First-principles data

CsBa2Co2F9 in R3m | DFT (r2SCAN) | cell volume (hexagonal axes): 637.6 Å³ | number of formula units Z: 3 | volume per atom: 15.18 Å³
ScPtIn in P-62m | DFT (r2SCAN) | cell volume (9 atoms): 174.6 Å³
MgO in Fm-3m | optB86b-vdW | cell volume: 75.60 Å³ | number of atoms in the cell: 8
SrAlSnH in P3m1 | DFT (PBEsol) | cell volume (4 atoms): 86.09 Å³
SrThP2 in R-3m | r2SCAN+rVV10 | cell volume (hexagonal axes, 12 atoms): 329.5 Å³ | volume per atom: 27.46 Å³
rock-salt SnSe in Fm-3m | vdW-DF2 | cell volume: 256.5 Å³ | number of formula units Z: 4
LiLuPtSn in F-43m | DFT (PBE) | cell volume: 295.2 Å³ | number of formula units Z: 4
WPdNi2Ge2 in P4mm | DFT (r2SCAN) | cell volume: 81.33 Å³ | number of formula units Z: 1
Sr3ZnTaNbO9 in P3m1 | DFT (r2SCAN) | cell volume: 194.9 Å³ | number of atoms in the cell: 15
1T-HfSe2 | PET-OMat-S+D3(BJ) (machine-learned potential) | cell volume: 72.80 Å³ | number of atoms in the cell: 3 | volume per atom: 24.27 Å³
Zr2AuNiCu2In2 in P-4m2 | DFT (PBEsol) | cell volume: 132.2 Å³ | number of formula units Z: 1
AlBSb2 in R3m | DFT-LDA | cell volume (hexagonal axes, Z = 3): 273.1 Å³